DFT results

* monoclinic Sr₃Pd₂Zn₄ (C2/m, #12): r2SCAN bulk modulus B 47 GPa
* rhombohedral Cu₃(PO₄)₂ (R3, #146): r2SCAN bulk modulus B 64 GPa
* Ge2P2S6 (Pc): r2SCAN+rVV10 and r2SCAN band center of the strongest IR absorption 567 cm⁻¹, intensity of the strongest infrared line 612 km/mol, infrared intensity sum 3718 km/mol, largest ω_LO among the polar modes 618 cm⁻¹
* monoclinic Mg₂ZnCdSe₄ (Cm, #8): PBEsol lowest optical phonon frequency at Γ (imaginary shown as negative) 42.37 cm⁻¹, mean high-frequency relative permittivity 5.964, direction-averaged n(0) 2.442
* Pt2PdIn4 (R-3m): PBEsol DOS within ~0.2 eV of E_F 0.449 states/eV per atom, VRH shear modulus G 17.19 GPa, E_Hill 48.94 GPa, stiffness matrix element C11 111.0 GPa, stiffness matrix element C12 101.4 GPa, stiffness matrix element C13 98.37 GPa
* CoPd2Cu (R-3m): r2SCAN CIE L* 85, CIELAB red-green coordinate a* -1, b* 2, chroma C* 2
* tetragonal Y₅Pd₂Bi (I4/mcm, #140): r2SCAN net spin moment 0.00 Bohr magnetons per atom
* orthorhombic PbSi₄ (Imm2, #44): PET-OMAD-S (machine-learned potential) (remark: without LO-TO splitting) highest optical phonon frequency at Γ 473 cm⁻¹
* CaScS2 (R-3m): HSE06 θ_D^el 519.2 K
* tetragonal Fe₂CoSi (P4mm, #99): r2SCAN interband ε_2 at 3 eV 19, interband ε_2 at 5 eV 7.7
* triclinic C₁₆H₂₄N₂NiO₁₄S₂ (P1̄, #2): r2SCAN+rVV10 shifted to the HSE06 gap computed absorption onset energy minus bandgap 0.28 eV, direct absorption onset at α = 10 μm⁻¹ 2.58 eV, direct absorption coefficient at 589 nm 0.00 per μm, ideal solar conversion efficiency of a 0.5 micron thick PV cell without phonon-assisted absorption 13.4 %
* monoclinic Ca₃PdSb₃ (C2/m, #12): r2SCAN+rVV10 Pd-site V_zz 2.95 ×10²¹ V/m², asymmetry parameter of the electric field gradient at Pd 0.41, Pd quadrupolar coupling constant C_Q (absolute value) 47.0 MHz, maximum palladium nuclear quadrupole resonance (NQR) frequency 13.7 MHz
* SrCu3SbO5 (P21): r2SCAN net spin moment 0.00 Bohr magnetons per atom
* monoclinic Cu₂MnSnTeSe₃ (Cm, #8): r2SCAN+rVV10 average net Bader charge per Cu atom 0.37 e, average net Bader charge per Mn atom 1.06 e, average net Bader charge per Sn atom 1.09 e, average net Bader charge per Te atom -0.51 e, average net Bader charge per Se atom -0.79 e
* stannite Cu₂ZnGeSe₄: r2SCAN formation energy -0.43 eV per atom
* orthorhombic Sr₂(VO)₃(SeO₃)₅ (Pnma, #62): PBE+U (remark: in its own antiferromagnetic order) net spin moment 0.00 Bohr magnetons per atom
* monoclinic Be₂HgZnS₄ (Cm, #8), (010) surface plane, 9.2 Å slab: PBEsol surface electron affinity 3.79 eV
* monoclinic MoVSeTe₃ (C2/m, #12), 2D form, 1L: r2SCAN+rVV10 (remark: doubtful: it includes the strain energy of another functional's geometry) formation energy -0.33 eV per atom
* Mn(H2PO2)2 (R-3): HSE06 computed energy gap 5.20 eV
* orthorhombic GdCo₂Ni₂B (Cmm2, #35): r2SCAN calculated density 9.07 g/cm³, energy above the lowest-energy combination of other phases 60 meV atom⁻¹, atomization energy per atom 5.11 eV per atom, electronic DOS g(E_F) 0.78 per eV per atom
* monoclinic Li₃AgHg (C2/c, #15): r2SCAN formation energy -0.25 eV per atom
* SrRhTeO6 (P312): r2SCAN and HSE06 static dielectric constant 9.9
* triclinic AuSc₃O₆ (P1̄, #2): r2SCAN elastic tensor component C44 77.7 GPa, elastic tensor component C55 99.4 GPa, elastic tensor component C66 62.4 GPa, elastic tensor component C14 9.3 GPa, elastic tensor component C15 8.0 GPa, elastic tensor component C16 -1.6 GPa
* orthorhombic ScNbIr₂Sb₂ (Pmn2₁, #31): r2SCAN Sc-site V_zz 1.05 ×10²¹ V/m², asymmetry parameter of the electric field gradient at Sc 0.20, Sc quadrupolar coupling constant C_Q (absolute value) 5.58 MHz, maximum scandium nuclear quadrupole resonance (NQR) frequency 1.19 MHz, Nb-site V_zz 1.08 ×10²¹ V/m², asymmetry parameter of the electric field gradient at Nb 0.76
* tetragonal La₅GaSe₈ (I4̄, #82): r2SCAN+rVV10 and r2SCAN averaged LO-phonon energy E_LO 20 meV
* trigonal FrIn(SeO₄)₂ (P3̄, #147): r2SCAN shifted to the HSE06 gap static refractive index n(0) 1.67, clamped-ion dielectric permittivity ε(∞) 2.80, RI at 589 nm 1.69, double refraction at long wavelengths 0.007, birefringence value (Δn) at λ = 589 nm 0.007, V-number 48
* trigonal Ge₃Si (P3̄m1, #164): PET-OMat-S (machine-learned potential) atomic volume 22.9 Å3/atom
* trigonal SrIr₂P₂ (P3₂21, #154), negative charge carriers (e⁻): r2SCAN with spin–orbit coupling (remark: The undoped crystal's own electrons and holes change the coefficient by 10 μV/K or more up to 10¹⁸ per cm³ at 300 K, up to 10²⁰ at 600 K and up to 10²⁰ at 900 K, and the second set's often at heavier doping and lower temperature too. Those values hang on the gap, and on giving electrons and holes the same relaxation time. r2SCAN usually makes a gap too narrow. HSE06 gives these bands a gap of 0.51 eV) thermoelectric power at 900 K and a carrier density of 1e+18 cm⁻³ -56 μV K⁻¹, thermoelectric power at 900 K and a carrier density of 1e+19 cm⁻³ -67 μV K⁻¹, thermoelectric power at 900 K and a carrier density of 1e+20 cm⁻³ -157 μV K⁻¹, thermoelectric power at 900 K and a carrier density of 1e+21 cm⁻³ -152 μV K⁻¹
* CsTiF4 (P4/nmm), at 300 K: r2SCAN+U κ_L 1.3 W m⁻¹ K⁻¹, lattice thermal conductivity without isotope scattering 1.3 W m⁻¹ K⁻¹, κ_ph with boundary scattering for 100 nm grains 1.2 W m⁻¹ K⁻¹, thermal diffusivity due to phonons 0.62 mm²/s, isochoric heat capacity per unit volume 2.09 MJ/(m³ K), heat-capacity-weighted anharmonic linewidth-to-frequency ratio in percent 7.4
* B2 BaS: r2SCAN+rVV10 formation energy -2.29 eV per atom; vs experiment: BaS (NaCl type (B1), Fm-3m): formation enthalpy -440 kJ/mol (298 K)
* orthorhombic Th₃NbN₆ (Cmc2₁, #36): HSE06 computed band gap in one spin channel 3.61 eV
* orthorhombic Cu₂CdGeSe₂S₂ (Fmm2, #42): r2SCAN linear pressure coefficient of E_g 51.1 meV/GPa, computed volume deformation potential of the band gap a_V -3.57 eV, computed direct-gap volume deformation potential a_V -3.57 eV, B 70.0 GPa